Simulation summary

Ti2ZnGe3 [Amm2, No. 38], +2% biaxial strain parallel to (100); TASK; density of electronic states g(E) within roughly 0.2 eV on either side of the Fermi level 0.439 states/eV per atom
ScAu2Si2 [I4/mmm]; hybrid DFT (HSE06); density of electronic states g(E) within roughly 0.2 eV on either side of the Fermi level 0.197 states/eV per atom; second-order elastic constant C11 126.3 GPa; second-order elastic constant C12 141.2 GPa; second-order elastic constant C13 113.8 GPa; second-order elastic constant C33 206.4 GPa; second-order elastic constant C44 50.40 GPa
Ba2Sr4Bi3O2 [I4/mmm], (101) surface, 9.9 Å film; DFT (r2SCAN); density of electronic states g(E) within roughly 0.2 eV on either side of the Fermi level 0.693 states/eV per atom
L12 TiPd3, +3% uniaxial deformation along [111]; WC (remark: doubtful: the average over energy may be far from the value at the Fermi level itself, and can even change the other way); density of electronic states g(E) within roughly 0.2 eV on either side of the Fermi level 0.623 states/eV per atom; ⟨vF⟩ 1.984 10⁵ m/s
Pt2B, slab cut parallel to the (10-11) plane, with a thickness of about 10 Å; hybrid DFT (HSE06); density of electronic states g(E) within roughly 0.2 eV on either side of the Fermi level 0.246 states/eV per atom
Mn2CrSnS6 [R3, No. 146]; r2SCAN+rVV10 (remark: doubtful: the average over energy may be far from the value at the Fermi level itself, and can even change the other way); density of electronic states g(E) within roughly 0.2 eV on either side of the Fermi level 0.304 states/eV per atom; spin polarization near the Fermi level 63.44 %
Li4PtO4 [I4/m]; DFT-LDA (remark: doubtful: it relaxed to a cell whose proportions differ from the given one's by over 8%); density of electronic states g(E) within roughly 0.2 eV on either side of the Fermi level 0.757 states/eV per atom
MgCuAl [Imma, No. 74], at 15 GPa; vdW-DF2; density of electronic states g(E) within roughly 0.2 eV on either side of the Fermi level 0.214 states/eV per atom